| compound | symmetry | theory | unit cell volume (16 atoms) [Å³] | volume per atom [Å³] |
|---|---|---|---|---|
| CuZrF6 | I4/mmm | r2SCAN meta-GGA | 261.1 | 16.32 |